r2SCAN+rVV10 gives BrCl₃Cs₂Cu (space group #107) a magnetic moment per atom of 0.14 μ_B/atom.
vdW-DF-cx gives dwornikite (NiSO₄·H₂O) (remark: in its own antiferromagnetic order) a magnetic moment per atom of 0.00 μ_B/atom.
r²SCAN gives intermetallic TaV₂Ru₃ (space group #123) a magnetic moment per atom of 0.00 μ_B/atom.
r²SCAN predicts that As₂MnPd₇Te₂ (space group #139) has a magnetic moment per atom of 0.37 μ_B/atom.
PBEsol predicts that intermetallic CoPt₂Al₄ (space group #166) has a magnetic moment per atom of 0.00 μ_B/atom.
r²SCAN predicts that LaOS₂V (space group #12) has a magnetic moment per atom of 0.00 μ_B/atom.
HSE06 gives Nb3W3Mo3Mn2Fe (space group Imm2) (remark: doubtful) a magnetic moment per atom of 0.47 μ_B/atom.
r2SCAN+rVV10 gives Na5Bi6Te12 (space group P2/m) a magnetic moment per atom of 0.00 μ_B/atom.
r2SCAN+rVV10 gives CuIn₃P₂Te₂ (space group #115) a magnetic moment per atom of 0.00 μ_B/atom.
r²SCAN gives intermetallic Hf₅Co₄Pt (space group #123) a magnetic moment per atom of 0.00 μ_B/atom.
r2SCANh predicts that Mg₃NiO₄ (magnesium nickel oxide) (space group #221) has a magnetic moment per atom of 0.00 μ_B/atom.
WC gives Y₂TiNiSi₂ (yttrium titanium nickel silicide) (space group #115) a magnetic moment per atom of 0.09 μ_B/atom.